DFT results

At the r²SCAN+rVV10 with HSE06 band edges level, potassium tantalate (110) deposited on orthorhombic barium titanate (010), fit 2 shows a valence band discontinuity ΔE$_v$ (positive if higher in the film) of -0.0975 eV and a conduction band discontinuity ΔE$_c$ (positive if higher in the film) of -0.183 eV.
According to r²SCAN+rVV10 with HSE06 band edges, strontium titanate (110) deposited on V$_2$MoO$_8$(010) has a valence band discontinuity ΔE$_v$ (positive if higher in the film) of -0.166 eV and a conduction band discontinuity ΔE$_c$ (positive if higher in the film) of 1.22 eV.
At the r²SCAN+rVV10 with HSE06 band edges level, Ge$_2$ON$_2$(100) deposited on Li$_2$PdO$_2$(011) shows a valence band discontinuity ΔE$_v$ (positive if higher in the film) of -1.31 eV and a conduction band discontinuity ΔE$_c$ (positive if higher in the film) of -0.0944 eV.
According to r²SCAN+rVV10 with HSE06 band edges, CuBS$_2$(101) deposited on magnesium dititanate (110) has a valence band discontinuity ΔE$_v$ (positive if higher in the film) of 2.79 eV and a conduction band discontinuity ΔE$_c$ (positive if higher in the film) of 1.08 eV.
According to r²SCAN+rVV10 with HSE06 band edges, F-43m BeTe(111)B on Pnma BaCu2S2(101) has a valence band discontinuity ΔE$_v$ (positive if higher in the film) of -0.00308 eV and a conduction band discontinuity ΔE$_c$ (positive if higher in the film) of 0.349 eV.
At the r²SCAN+rVV10 with HSE06 band edges level, thorium(IV) nitride (0001) deposited on cadmium silicon arsenide (110) shows a valence band discontinuity ΔE$_v$ (positive if higher in the film) of -0.500 eV and a conduction band discontinuity ΔE$_c$ (positive if higher in the film) of 0.281 eV.
According to r²SCAN+rVV10 with HSE06 band edges, cubic cadmium sulfide (111)B deposited on aluminum arsenide (111)A, fit 3 (remark: not checked against measurements) has a valence band discontinuity ΔE$_v$ (positive if higher in the film) of -0.81 eV and a conduction band discontinuity ΔE$_c$ (positive if higher in the film) of -0.68 eV.
At the r²SCAN+rVV10 with HSE06 band edges level, strontium pyrotantalate (010) deposited on strontium hafnate (001) shows a valence band discontinuity ΔE$_v$ (positive if higher in the film) of -0.36 eV and a conduction band discontinuity ΔE$_c$ (positive if higher in the film) of -1.74 eV.
According to r²SCAN+rVV10 with HSE06 band edges, lanthanum rhodate (001) deposited on tin dioxide (100) has a valence band discontinuity ΔE$_v$ (positive if higher in the film) of 1.49 eV and a conduction band discontinuity ΔE$_c$ (positive if higher in the film) of 0.782 eV.
At the r²SCAN+rVV10 with HSE06 band edges level, I-42d CuGaSe2(110) on P21/m ZrSe3(001) shows a valence band discontinuity ΔE$_v$ (positive if higher in the film) of 0.03 eV and a conduction band discontinuity ΔE$_c$ (positive if higher in the film) of 0.45 eV.
According to r²SCAN+rVV10 with HSE06 band edges, copper germanium sulfide (010) deposited on KErS$_2$(10$\bar{1}$1) (remark: 4f levels left out) has a valence band discontinuity ΔE$_v$ (positive if higher in the film) of 1.23 eV and a conduction band discontinuity ΔE$_c$ (positive if higher in the film) of -0.737 eV.
At the r²SCAN+rVV10 with HSE06 band edges level, aluminum phosphide (110) deposited on gallium arsenide (110) shows a valence band discontinuity ΔE$_v$ (positive if higher in the film) of -1.29 eV and a conduction band discontinuity ΔE$_c$ (positive if higher in the film) of -0.335 eV.
At the HSE06 level, Si$_3$Ge(110) [diamond structure (100)] deposited on magnesium germanium phosphide (100), fit 2 (remark: not checked against measurements) shows a valence band discontinuity ΔE$_v$ (positive if higher in the film) of 0.59 eV and a conduction band discontinuity ΔE$_c$ (positive if higher in the film) of -0.65 eV.
According to r²SCAN+rVV10 with HSE06 band edges, rhombohedral indium monoselenide (0001) deposited on cubic strontium zirconate (100) has a valence band discontinuity ΔE$_v$ (positive if higher in the film) of 0.340 eV and a conduction band discontinuity ΔE$_c$ (positive if higher in the film) of -3.39 eV.
According to r²SCAN+rVV10 with HSE06 band edges, I-42d AgGaS2(101) on F-43m TiPtGe(100) has a valence band discontinuity ΔE$_v$ (positive if higher in the film) of -0.97 eV and a conduction band discontinuity ΔE$_c$ (positive if higher in the film) of -0.21 eV.
According to r²SCAN+rVV10 with dielectric-dependent hybrid r²SCAN band edges, F-43m InP(100) on F-43m GaAs(100), fit 2 has a valence band discontinuity ΔE$_v$ (positive if higher in the film) of -0.42 eV.
According to r²SCAN+rVV10 with HSE06 band edges, MgAs$_4$(100) deposited on silicon(100), fit 2 has a valence band discontinuity ΔE$_v$ (positive if higher in the film) of -0.131 eV and a conduction band discontinuity ΔE$_c$ (positive if higher in the film) of 0.156 eV.
According to r²SCAN+rVV10 with HSE06 band edges, P21/c La2Si2O7(011) on R3c BiAlO3(11-20) has a valence band discontinuity ΔE$_v$ (positive if higher in the film) of -0.76 eV.
According to r²SCAN+rVV10 with HSE06 band edges, Mg$_3$Nb$_6$O$_{11}$(11$\bar{2}$0) deposited on cubic cadmium selenide (110) has a valence band discontinuity ΔE$_v$ (positive if higher in the film) of 1.56 eV and a conduction band discontinuity ΔE$_c$ (positive if higher in the film) of 1.35 eV.
According to HSE06, zinc tin antimonide (110) deposited on copper indium telluride (110) (remark: not checked against measurements) has a valence band discontinuity ΔE$_v$ (positive if higher in the film) of 0.40 eV and a conduction band discontinuity ΔE$_c$ (positive if higher in the film) of -0.08 eV.
At the r²SCAN+rVV10 with HSE06 band edges level, aluminum phosphide (100) deposited on bismuth tetratitanate (100) shows a valence band discontinuity ΔE$_v$ (positive if higher in the film) of 2.09 eV and a conduction band discontinuity ΔE$_c$ (positive if higher in the film) of 0.801 eV.
At the r²SCAN+rVV10 level, gallium antimonide (110) deposited on cubic copper(I) iodide (110) (remark: not checked against measurements) shows a valence band discontinuity ΔE$_v$ (positive if higher in the film) of 0.32 eV and a conduction band discontinuity ΔE$_c$ (positive if higher in the film) of -0.92 eV.
According to r²SCAN+rVV10 with HSE06 band edges, SrTa$_4$O$_{11}$(10$\bar{1}$2) deposited on lanthanum yttrium oxide (001) has a valence band discontinuity ΔE$_v$ (positive if higher in the film) of -0.65 eV and a conduction band discontinuity ΔE$_c$ (positive if higher in the film) of -2.09 eV.
According to r²SCAN+rVV10 with HSE06 band edges, ceria(111) deposited on rhombohedral indium monoselenide (0001) has a valence band discontinuity ΔE$_v$ (positive if higher in the film) of -0.871 eV and a conduction band discontinuity ΔE$_c$ (positive if higher in the film) of 1.48 eV.